orthorhombic Y3Ni6Sn5 (Immm) | DFT-r2SCAN | mean net atomic charge of Y from Bader analysis 1.65 e | mean net atomic charge of Ni from Bader analysis -0.53 e | mean net atomic charge of Sn from Bader analysis -0.35 e
tetragonal CaIrAuGa2 (P4/nmm) | DFT-r2SCAN | mean net atomic charge of Ca from Bader analysis 1.47 e | mean net atomic charge of Ir from Bader analysis -1.50 e | mean net atomic charge of Au from Bader analysis -0.83 e | mean net atomic charge of Ga from Bader analysis 0.43 e
La5YCu6 (Immm) | DFT-r2SCAN | mean net atomic charge of La from Bader analysis 1.19 e | mean net atomic charge of Y from Bader analysis 1.54 e | mean net atomic charge of Cu from Bader analysis -1.25 e
triclinic CuSe6Br2 (P-1) | r2SCAN+rVV10 | mean net atomic charge of Cu from Bader analysis 0.71 e | mean net atomic charge of Se from Bader analysis 0.05 e | mean net atomic charge of Br from Bader analysis -0.50 e
monoclinic C24H10N2Na2O18Zn4 (C2/m) | r2SCAN+rVV10 | mean net atomic charge of Na from Bader analysis 0.91 e | mean net atomic charge of Zn from Bader analysis 1.37 e | mean net atomic charge of C from Bader analysis 0.67 e | mean net atomic charge of O from Bader analysis -1.27 e | mean net atomic charge of N from Bader analysis -1.31 e | mean net atomic charge of H from Bader analysis 0.21 e
monoclinic Ca7Mg2N6 (C2/m) | DFT-r2SCAN | mean net atomic charge of Ca from Bader analysis 1.38 e | mean net atomic charge of Mg from Bader analysis 1.64 e | mean net atomic charge of N from Bader analysis -2.15 e
monoclinic C10H16ClNO (P21) | r2SCAN+rVV10 | mean net atomic charge of C from Bader analysis 0.08 e | mean net atomic charge of H from Bader analysis 0.14 e | mean net atomic charge of O from Bader analysis -1.19 e | mean net atomic charge of N from Bader analysis -1.11 e | mean net atomic charge of Cl from Bader analysis -0.76 e
orthorhombic CaCuAg2Al2 (Cmmm) | DFT-r2SCAN | mean net atomic charge of Ca from Bader analysis 1.40 e | mean net atomic charge of Cu from Bader analysis -1.19 e | mean net atomic charge of Ag from Bader analysis -1.07 e | mean net atomic charge of Al from Bader analysis 0.96 e
orthorhombic Mg5In2 (Cmcm) | DFT-r2SCAN | mean net atomic charge of Mg from Bader analysis 1.06 e | mean net atomic charge of In from Bader analysis -2.66 e
rorisite (CaClF) (P4/nmm) | DFT-r2SCAN | mean net atomic charge of Ca from Bader analysis 1.66 e | mean net atomic charge of Cl from Bader analysis -0.82 e | mean net atomic charge of F from Bader analysis -0.85 e
monoclinic NiMnFeSe3 (P21/m) | r2SCAN+rVV10 | mean net atomic charge of Ni from Bader analysis 0.24 e | mean net atomic charge of Mn from Bader analysis 1.03 e | mean net atomic charge of Fe from Bader analysis 0.74 e | mean net atomic charge of Se from Bader analysis -0.67 e
monoclinic Tm2CuB4O10 (P21/c) | r2SCAN+U | mean net atomic charge of Tm from Bader analysis 2.26 e | mean net atomic charge of Cu from Bader analysis 1.23 e | mean net atomic charge of B from Bader analysis 2.43 e | mean net atomic charge of O from Bader analysis -1.55 e
Cs2K2TiO4 (I-42m) | r2SCAN+rVV10 | mean net atomic charge of Cs from Bader analysis 0.82 e | mean net atomic charge of K from Bader analysis 0.81 e | mean net atomic charge of Ti from Bader analysis 2.12 e | mean net atomic charge of O from Bader analysis -1.35 e
BaSrAuZn (F-43m) | DFT-r2SCAN | mean net atomic charge of Ba from Bader analysis 1.11 e | mean net atomic charge of Sr from Bader analysis 1.31 e | mean net atomic charge of Au from Bader analysis -1.50 e | mean net atomic charge of Zn from Bader analysis -0.91 e
Hg2UCl5 (I4/mmm) | r2SCAN+rVV10 | mean net atomic charge of Hg from Bader analysis 0.26 e | mean net atomic charge of U from Bader analysis 2.42 e | mean net atomic charge of Cl from Bader analysis -0.59 e
CaTiPd6 (P4/mmm) | DFT-r2SCAN | mean net atomic charge of Ca from Bader analysis 1.32 e | mean net atomic charge of Ti from Bader analysis 1.60 e | mean net atomic charge of Pd from Bader analysis -0.49 e
hexagonal LiLaGe (P-62m) | DFT-r2SCAN | mean net atomic charge of Li from Bader analysis 0.85 e | mean net atomic charge of La from Bader analysis 1.38 e | mean net atomic charge of Ge from Bader analysis -2.23 e
cubic PdPtZnAl (F-43m) | DFT-r2SCAN | mean net atomic charge of Pd from Bader analysis -0.86 e | mean net atomic charge of Pt from Bader analysis -1.74 e | mean net atomic charge of Zn from Bader analysis 0.58 e | mean net atomic charge of Al from Bader analysis 2.02 e
monoclinic BaBiAuTe3 (P21/m) | r2SCAN+rVV10 | mean net atomic charge of Ba from Bader analysis 1.39 e | mean net atomic charge of Bi from Bader analysis 0.90 e | mean net atomic charge of Au from Bader analysis -0.28 e | mean net atomic charge of Te from Bader analysis -0.67 e
orthorhombic CsLu2CuS4 (Cmcm) | DFT-r2SCAN | mean net atomic charge of Cs from Bader analysis 0.78 e | mean net atomic charge of Lu from Bader analysis 2.00 e | mean net atomic charge of Cu from Bader analysis 0.46 e | mean net atomic charge of S from Bader analysis -1.31 e
SrTb2S4 (Pnma) | DFT-r2SCAN | mean net atomic charge of Sr from Bader analysis 1.56 e | mean net atomic charge of Tb from Bader analysis 1.97 e | mean net atomic charge of S from Bader analysis -1.38 e
SrCeO2I (Cmcm) | r2SCAN+U | mean net atomic charge of Sr from Bader analysis 1.58 e | mean net atomic charge of Ce from Bader analysis 2.00 e | mean net atomic charge of O from Bader analysis -1.39 e | mean net atomic charge of I from Bader analysis -0.81 e
orthorhombic RbMoO2F3 (Imma) | DFT-r2SCAN | mean net atomic charge of Rb from Bader analysis 0.94 e | mean net atomic charge of Mo from Bader analysis 2.91 e | mean net atomic charge of O from Bader analysis -0.85 e | mean net atomic charge of F from Bader analysis -0.71 e
C8H12BiCu2I5N4 (P-1) | r2SCAN+rVV10 | mean net atomic charge of Bi from Bader analysis 1.19 e | mean net atomic charge of Cu from Bader analysis 0.65 e | mean net atomic charge of C from Bader analysis 0.51 e | mean net atomic charge of N from Bader analysis -1.39 e | mean net atomic charge of H from Bader analysis 0.11 e | mean net atomic charge of I from Bader analysis -0.46 e